Calculated properties

Calculations on In2AlI7 [P1] with PBEsol yield a unit cell volume (10 atoms) of 431.7 Å³ and a volume per atom of 43.17 Å³.

With r²SCAN+rVV10, we obtain for C7H9N3O4 [P-1] a unit cell volume (46 atoms) of 403.0 Å³.

Calculations on Ca1 Cl2 [Fm-3m] with PBEsol yield a unit cell volume (12 atoms) of 291.3 Å³ and a volume per atom of 24.28 Å³.

Calculations on GdPt5Al2 [I4/mmm] with PBEsol yield a unit cell volume (16 atoms) of 250.4 Å³ and a volume per atom of 15.65 Å³.

With r²SCAN+rVV10, we obtain for Ge1 Ir2 S1 Se2 [Pc] a unit cell volume (Z = 2) of 204.8 Å³.

Calculations on Mn1 N4 Th2 [I4/mmm] with r²SCAN yield a unit cell volume of 181.3 Å³ and a number of atoms in the cell of 14.

With PET-OMat-S (machine-learned potential), we obtain for Ag1 Co4 Cu1 [P4/mmm] a unit cell volume (Z = 1) of 73.22 Å³.

With PET-OMat-S (machine-learned potential), we obtain for Mo1 V4 Zr1 [F-43m] a unit cell volume (24 atoms) of 369.9 Å³.

With PBE, we obtain for NaCl-type YSe a unit cell volume (Z = 4) of 192.2 Å³ and a volume per atom of 24.02 Å³.

Calculations on Ba1 Ca1 Ge6 Ir2 [Amm2] with LDA yield a unit cell volume of 391.1 Å³, a number of atoms in the cell of 20 and a volume per atom of 19.55 Å³.

With PBE, we obtain for Ba2 O6 Ti1 Zr1 [Fm-3m] a unit cell volume of 560.7 Å³ and a number of atoms in the cell of 40.

Calculations on ramsdellite TiO2 with r²SCAN yield a unit cell volume (12 atoms) of 136.0 Å³.